Computed values

We ran r²SCAN on TiSi₄C₅ (I4̄) and found that its lowest optical phonon at the zone centre (negative if imaginary) is 297.8 cm⁻¹, its mean linear thermal expansion coefficient at 300 K is 2.434 10⁻⁶/K, its mean Grüneisen parameter at 300 K is 0.701, its heat capacity at constant pressure at 300 K is 144.9 J/(mol K) and its entropy at 298.15 K is 97.38 J/(mol K). When Pd3Ag2AuO6 (P2/m) is calculated with PBEsol+DMFT, the electronic heat capacity coefficient γ is 18.73 mJ/(mol K²). When stannite Cu₂CdGeS₄ is calculated with r²SCAN, the lowest optical phonon at the zone centre (negative if imaginary) is 60.90 cm⁻¹, the mean linear thermal expansion coefficient at 300 K is 8.825 10⁻⁶/K, the mean Grüneisen parameter at 300 K is 1.070, the heat capacity at constant pressure at 300 K is 183.04 J/(mol K) and the entropy at 298.15 K is 257.04 J/(mol K). We ran r²SCAN on TiCrFe (Amm2) and found that its energy above hull is 154 meV/atom, its cohesive energy is 4.28 eV/atom, its states at Fermi level is 0.74 per eV per atom, its unenhanced Sommerfeld coefficient is 5.25 mJ/(mol K²) and its density is 6.56 g/cm³. We ran r²SCAN on La₂NiRh₄Sn₃ (P4̄m2) and found that its energy above hull is 77 meV/atom, its cohesive energy is 5.07 eV/atom, its states at Fermi level is 0.62 per eV per atom, its unenhanced Sommerfeld coefficient is 14.6 mJ/(mol K²), its density is 8.84 g/cm³ and its formation energy with spin-orbit coupling is -0.661 eV/atom. When Ti₄Co₅Al (P4/mmm) is calculated with PBEsol+DMFT, the electronic heat capacity coefficient γ is 41.99 mJ/(mol K²). When Hf₃Ni₃As₄ (I4̄3d) is calculated with r²SCAN, the vibrational entropy (50 K) is 31 J/(mol K), the vibrational entropy (100 K) is 106 J/(mol K), the vibrational entropy (200 K) is 237 J/(mol K), the vibrational entropy (298 K) is 327 J/(mol K), the vibrational entropy (600 K) is 496 J/(mol K) and the vibrational entropy (1000 K) is 622 J/(mol K). We ran PBEsol+DMFT on Pd3Zn (Fm-3m) and found that its electronic heat capacity coefficient γ is 2.608 mJ/(mol K²). When FeIr₇ (Fm3̄m) (pressure: 10 GPa) is calculated with PBEsol+DMFT (remark: not the ground state), the electronic heat capacity coefficient γ is 25.504 mJ/(mol K²). When Fe₂Pd₉Te (P4/mmm) is calculated with r²SCAN, the energy above hull is 47 meV/atom, the cohesive energy is 4.20 eV/atom, the states at Fermi level is 0.70 per eV per atom, the unenhanced Sommerfeld coefficient is 19.7 mJ/(mol K²), the density is 10.9 g/cm³ and the formation energy with spin-orbit coupling is -0.153 eV/atom. When AlPd3 (Pm-3m) is calculated with PBEsol+DMFT, the electronic heat capacity coefficient γ is 5.860 mJ/(mol K²). We ran r²SCAN on Sr₂CuIn₇ (P4̄m2) and found that its energy above hull is 51 meV/atom, its cohesive energy is 2.78 eV/atom, its states at Fermi level is 0.26 per eV per atom, its unenhanced Sommerfeld coefficient is 6.0 mJ/(mol K²) and its density is 6.38 g/cm³. We ran r²SCAN on HfTi₂Pd (P4mm) and found that its energy above hull is 55 meV/atom, its cohesive energy is 5.27 eV/atom, its states at Fermi level is 0.91 per eV per atom, its unenhanced Sommerfeld coefficient is 8.60 mJ/(mol K²), its density is 9.08 g/cm³ and its formation energy with spin-orbit coupling is -0.311 eV/atom. We ran r²SCAN on YZr₅P₆ (C2/m) and found that its energy above hull is 45 meV/atom, its cohesive energy is 5.97 eV/atom, its states at Fermi level is 0.40 per eV per atom, its unenhanced Sommerfeld coefficient is 11.3 mJ/(mol K²) and its density is 5.29 g/cm³. When RhZnSn (F4̄3m) is calculated with PBEsol+DMFT, the electronic heat capacity coefficient γ is 3.597 mJ/(mol K²). When MoPt₃ (P4/mmm) is calculated with GGA-PBEsol, the lowest optical phonon at the zone centre (negative if imaginary) is 81.59 cm⁻¹, the mean linear thermal expansion coefficient at 300 K is 7.997 10⁻⁶/K, the mean Grüneisen parameter at 300 K is 2.583, the heat capacity at constant pressure at 300 K is 99.60 J/(mol K) and the entropy at 298.15 K is 147.68 J/(mol K).